- tetragonal F6 Na1 Rh1 Tl1 (P42nm): r²SCAN energy above hull 68 meV/atom, cohesive energy 3.65 eV/atom, states at Fermi level 0.29 per eV per atom, unenhanced Sommerfeld coefficient 6.12 mJ/(mol K²), density 5.30 g/cm³, formation energy with spin-orbit coupling -2.093 eV/atom
- Li2CaGeO4 (I-42m): r2SCAN, harmonic, at constant volume harmonic heat capacity at 298 K by r2SCAN 145.6 J/(mol K)
- monoclinic C4 Ti2 V3 (C2/m): a learned potential, quasi-harmonic to first order, at constant pressure, without any electrons' part, on a structure that the potential relaxed and DFT didn't heat capacity at constant pressure at 300 K by a learned potential 155.7 J/(mol K)
- orthorhombic Ir3 Ru1 V4 (Pmc21): r²SCAN energy above hull 0.0 meV/atom, cohesive energy 6.34 eV/atom, states at Fermi level 0.36 per eV per atom, unenhanced Sommerfeld coefficient 6.80 mJ/(mol K²), density 13.44 g/cm³, formation energy with spin-orbit coupling -0.540 eV/atom
- tetragonal B2 Ca1 N1 Rh2 (I4/mmm): r²SCAN energy above hull 21 meV/atom, cohesive energy 5.92 eV/atom, states at Fermi level 0.25 per eV per atom, unenhanced Sommerfeld coefficient 3.54 mJ/(mol K²), density 6.47 g/cm³
- orthorhombic Bi1 Pd2 Sr2 (Immm): r2SCAN+rVV10 energy above hull 58 meV/atom, cohesive energy 3.84 eV/atom, states at Fermi level 0.43 per eV per atom, unenhanced Sommerfeld coefficient 5.10 mJ/(mol K²), density 7.71 g/cm³, formation energy with spin-orbit coupling -0.753 eV/atom
- tetragonal Cd1 Se2 Sn1 (P4/mmm): PET-OMAD-S (machine-learned potential) mean linear thermal expansion coefficient at 300 K 22.94 10⁻⁶/K, mean Grüneisen parameter at 300 K 2.502, heat capacity at constant pressure at 300 K 102.84 J/(mol K), entropy at 298.15 K 183.12 J/(mol K)
- cubic ordered GaSb0.125As0.875 (F-43m): r²SCAN volume at 300 K 23.66 Å³/atom, density at 300 K 5.28 g/cm³, static bulk modulus 69 GPa, bulk modulus at 0 K 68 GPa, bulk modulus at 300 K 67 GPa, heat capacity at constant pressure at 300 K 46.8 J/(mol K)
- tetragonal Al1 La2 Sb4 (P-4m2): r2SCAN+rVV10, quasi-harmonic to first order, at constant pressure, with the electrons' part, if any heat capacity at constant pressure at 300 K by r2SCAN 171.5 J/(mol K)
- orthorhombic In2 Pt2 Zn1 (Immm): r²SCAN energy above hull 60 meV/atom, cohesive energy 4.08 eV/atom, states at Fermi level 0.30 per eV per atom, unenhanced Sommerfeld coefficient 3.60 mJ/(mol K²), density 12.46 g/cm³, formation energy with spin-orbit coupling -0.531 eV/atom
- ZrPd6Ag (P4/mmm): r²SCAN energy above hull 17 meV/atom, cohesive energy 4.61 eV/atom, states at Fermi level 0.77 per eV per atom, unenhanced Sommerfeld coefficient 14.64 mJ/(mol K²), density 11.02 g/cm³
- orthorhombic Fe2 O6 Pt1 (Pnnm): r2SCAN+U energy above hull 120 meV/atom, states at Fermi level 0.32 per eV per atom, unenhanced Sommerfeld coefficient 6.93 mJ/(mol K²), density 6.89 g/cm³, formation energy with spin-orbit coupling -1.082 eV/atom
- orthorhombic La3 Sn2 Zn1 (Cmcm), element: Zn: PBEsol, harmonic, at constant volume harmonic heat capacity at 298 K by PBEsol 146.4 J/(mol K)
- cotunnite (PbCl2) (Pnma): r2SCAN+rVV10 isochoric heat capacity (50 K) 35.1 J/(mol K), isochoric heat capacity (100 K) 57.9 J/(mol K), isochoric heat capacity (200 K) 69.6 J/(mol K), isochoric heat capacity (298 K) 72.3 J/(mol K), isochoric heat capacity (600 K) 74.1 J/(mol K), isochoric heat capacity (1000 K) 74.7 J/(mol K); vs observed: heat capacity = 77.8 J/(mol K) (C23, 298 K)
- amorphous Co49Ni27Hf16Ta8: r²SCAN (remark: a learned potential made the glass) vibrational entropy at 300 K 4.01 k_B per atom, zero-point energy 32.1 meV/atom
- D022 TiAl3 (I4/mmm): PET-OMAD-S (machine-learned potential) entropy at 298.15 K 91.24 J/(mol K); vs observed: standard entropy = 94.6 J/(mol K) (γ, 298 K)
- orthorhombic Ag3 Cl8 Tc1 (C222): r2SCAN+rVV10 energy above hull 22 meV/atom, cohesive energy 3.02 eV/atom, states at Fermi level 0.48 per eV per atom, unenhanced Sommerfeld coefficient 13.6 mJ/(mol K²), density 4.01 g/cm³
- tetragonal Ga1 Ni2 Ta1 (P4/mmm): PBEsol+DMFT electronic heat capacity coefficient γ 6.976 mJ/(mol K²)
- melt-quenched amorphous 71.8SiO2-28.2B2O3 (mol%): r2SCAN+rVV10 (remark: a learned potential made the glass; the cells have voids) vibrational entropy at 300 K 1.67 k_B per atom, zero-point energy 115 meV/atom
- Cu3(PO4)F3 (R3): r²SCAN isochoric heat capacity (50 K) 52 J/(mol K), isochoric heat capacity (100 K) 103 J/(mol K), isochoric heat capacity (200 K) 168 J/(mol K), isochoric heat capacity (298 K) 205 J/(mol K), isochoric heat capacity (600 K) 250 J/(mol K), isochoric heat capacity (1000 K) 264 J/(mol K)
- hexagonal B2 Mn1 (P63/mmc): PBEsol+DMFT electronic heat capacity coefficient γ 11.106 mJ/(mol K²); vs observed: B2 Mn1 (P6/mmm): Sommerfeld coefficient = 4.44 mJ/(mol K²)
- KHg(CN)2I (Cmcm): r2SCAN+rVV10 isochoric heat capacity (50 K) 68.6 J/(mol K), isochoric heat capacity (100 K) 102.2 J/(mol K), isochoric heat capacity (200 K) 134.4 J/(mol K), isochoric heat capacity (298 K) 145.6 J/(mol K), isochoric heat capacity (600 K) 156.8 J/(mol K), isochoric heat capacity (1000 K) 164.5 J/(mol K)
- orthorhombic Ba1 Ca1 Pb1 (Pnma): r²SCAN isochoric heat capacity (50 K) 45.3 J/(mol K), isochoric heat capacity (100 K) 63.6 J/(mol K), isochoric heat capacity (200 K) 71.7 J/(mol K), isochoric heat capacity (298 K) 73.5 J/(mol K), isochoric heat capacity (600 K) 74.4 J/(mol K), isochoric heat capacity (1000 K) 74.7 J/(mol K)
- tetragonal Hf1 Ni1 O6 Pt1 (P42nm): r2SCAN+U vibrational entropy (50 K) 12.6 J/(mol K), vibrational entropy (100 K) 44.1 J/(mol K), vibrational entropy (200 K) 114.3 J/(mol K), vibrational entropy (298 K) 175.5 J/(mol K), vibrational entropy (600 K) 310.5 J/(mol K), vibrational entropy (1000 K) 419.4 J/(mol K)
- Y2MgMnO6 (P21/c): r2SCAN+U isochoric heat capacity (50 K) 18 J/(mol K), isochoric heat capacity (100 K) 63 J/(mol K), isochoric heat capacity (200 K) 144 J/(mol K), isochoric heat capacity (298 K) 188 J/(mol K), isochoric heat capacity (600 K) 231 J/(mol K), isochoric heat capacity (1000 K) 242 J/(mol K)
- YSc2AgC (P4/mmm): r²SCAN energy above hull 57 meV/atom, cohesive energy 4.95 eV/atom, states at Fermi level 0.53 per eV per atom, unenhanced Sommerfeld coefficient 6.30 mJ/(mol K²), density 4.96 g/cm³
- Ca2Cu2As3 (Cmcm): r²SCAN energy above hull 105 meV/atom, cohesive energy 3.65 eV/atom, states at Fermi level 0.32 per eV per atom, unenhanced Sommerfeld coefficient 5.25 mJ/(mol K²), density 5.16 g/cm³
- tetragonal Al3 Ni4 V1 (P4/mmm): r²SCAN energy above hull 30 meV/atom, cohesive energy 4.79 eV/atom, states at Fermi level 0.53 per eV per atom, unenhanced Sommerfeld coefficient 10.00 mJ/(mol K²), density 6.41 g/cm³
- monoclinic Au2 Ba1 Ga3 (C2/m): r²SCAN energy above hull 61 meV/atom, cohesive energy 3.40 eV/atom, states at Fermi level 0.43 per eV per atom, unenhanced Sommerfeld coefficient 6.06 mJ/(mol K²), density 9.02 g/cm³, formation energy with spin-orbit coupling -0.513 eV/atom
- a-Ni50B30W20: r²SCAN (remark: a learned potential made the glass) states at Fermi level 0.57 per eV per atom, bare Sommerfeld coefficient 1.6 ×10⁻⁴ k_B/K per atom
- a-Ta52Mo38Ni10: r²SCAN (remark: a learned potential made the glass; some cells are partly ordered) vibrational entropy at 300 K 4.45 k_B per atom, zero-point energy 27.1 meV/atom
- orthorhombic Hf2 Rh1 Sc1 (Immm): r²SCAN energy above hull 70 meV/atom, cohesive energy 6.02 eV/atom, states at Fermi level 0.62 per eV per atom, unenhanced Sommerfeld coefficient 5.80 mJ/(mol K²), density 10.54 g/cm³, formation energy with spin-orbit coupling -0.469 eV/atom